formula, symmetry, system, theory, remark, result, experiment
LaGaTeO6, P-31c, electrons, HSE06 + spin-orbit coupling, -, Seebeck coefficient at 300 K (doping 1e+18 per cm³) -409 μV/K; Seebeck coefficient at 300 K (doping 1e+19 per cm³) -217 μV/K; Seebeck coefficient at 300 K (doping 1e+20 per cm³) -75 μV/K, -
rhombohedral Cu2MgCr4S8, "R-3m, rhombohedral", -, r²SCAN + spin-orbit coupling, -, "orbital moments (spins along c, Cu) 0.004 μB", -
trigonal Ba2HgZnO2Se2, "P3m1, trigonal", -, r2SCAN, -, "electrons per atom (filled shells, O 2p) 5.4; band centre from the valence band top (filled shells, O 2p) -1.60 eV; electrons per atom (filled shells, Se 4p) 5.2; band centre from the valence band top (filled shells, Se 4p) -1.92 eV", -
Ta2Se3(10-1)/MgS(100) interface, -, -, r²SCAN+rVV10, this method failed a lab check: work of separation, work of separation 0.322 J/m², -
triclinic RaLaCoIrO6, "P1, triclinic", -, r²SCAN+U shifted to the HSE06 gap, -, refractive index at 589 nm (at 53° from b) 2.50; refractive index at 589 nm (at 35° from c) 2.67; refractive index at 589 nm (at 32° from a) 3.19, -
tetragonal YPt7P2, "I4/mmm, tetragonal", -, r2SCAN, -, states at Fermi level with spin-orbit coupling 0.32 per eV per atom; cohesive energy with spin-orbit coupling 5.34 eV/atom, -
tetragonal ordered ZnS0.5Se0.5, "P-4m2, tetragonal", under 1.5 GPa pressure, PBEsol, "doubtful: the pseudopotential, basis or grid may have caused an error", lowest optical phonon at the zone centre (negative if imaginary) 50.55 cm⁻¹, -
Pmn21 AgCd2GaS4(010) on Pmn21 Cu2CdSiSe4(010), -, -, r²SCAN+rVV10 with HSE06 band edges, -, valence offset (film less substrate) -0.555 eV; conduction offset (film less substrate) 0.0966 eV, -
AgAu6Sn2, C2/m, -, r2SCAN, -, states at the Fermi level 0.32 per eV per atom, -
SrTa2O6, Pnma, -, r²SCANh, -, calculated least direct gap 4.68 eV, band gap = 4.4 eV (orthorhombic)
monoclinic Ba5PtAg, "P21/m, monoclinic", -, r2SCAN, -, magnetisation 0.015 T; spin polarisation at Fermi level 0.0 %, -
a-As39Se52Te9, -, -, r²SCAN+rVV10, a learned potential made the glass, mean Born charge (As) 1.67 e; mean Born charge (Se) -1.23 e; mean Born charge (Te) -0.06 e, -
tetragonal Ba2MgZn4Al3, "P-4m2, tetragonal", -, r2SCAN, -, net moment 0.0 μB/atom, -
tetragonal SrCoGe3, "I4mm, tetragonal", -, r2SCAN, -, net moment 0.0 μB/atom, -
rhombohedral ordered Ga0.5Al1.5O3, "R-3, rhombohedral", "O monovacancy (V_O), 18f site at (0.0, 0.31, 0.13)", r²SCAN with HSE06 band edges, further charges may be stable, emission width at 300 K (hole capture at charge +1) 0.81 eV, -
monoclinic Na5B2P3O13, "P21, monoclinic", -, r²SCAN shifted to the HSE06 gap, -, refractive index at 589 nm (at 3° from a) 1.53; refractive index at 589 nm (along b) 1.54; refractive index at 589 nm (nearly perpendicular to the ab plane) 1.54, -
La8CuSn2, C2/m, -, r2SCAN, -, nearest neighbours (La–Cu) 3.07 Å; nearest neighbours (La–Sn) 3.32 Å, -
Nb3Ru4In, R-3m, -, r2SCAN, -, magnetisation 0.090 T; spin polarisation at Fermi level 54 %, -
V12Al3Ge, Pmmm, -, r2SCAN, -, volume 14 Å³/atom, -
LiN3, C2/m, "O on N's site, site 4i at 0.38 0 0.26", r²SCAN with HSE06 band edges, -, unpaired electrons (charge +1) 0.00; unpaired electrons (charge 0) 1; unpaired electrons (charge -1) 0.00; unpaired electrons (charge -2) 1, -
monoclinic CsCdInAs2, "C2/m, monoclinic", -, HSE06, -, calculated band gap 0.9 eV, -
monoclinic Ti3HfSSe7, "Cm, monoclinic", -, r²SCAN+rVV10, -, density 5.572 g/cm³; mean distance to the nearest neighbour 2.536 Å; lattice constant a 25.07 Å; lattice constant b 3.586 Å; lattice constant c 6.202 Å; β of the conventional cell 104.2 °, -
monoclinic molybdenum tris(metaphosphate), "Cc, monoclinic", -, r²SCAN+U, -, net moment 0.2 μB/atom, -
rhombohedral Co2Pb5, "R-3m, rhombohedral", at the lattice parameters of Pt2Pb5, PBEsol+DMFT, -, calculated band gap 0.0 eV, -